Calculations on Ra$_{3}$SrSi$_{2}$O$_{8}$ [C2/c] with r2SCAN meta-GGA yield a volume of the unit cell of 945.3 Å³, a number of atoms in the cell of 56 and a volume per atom of 16.88 Å³.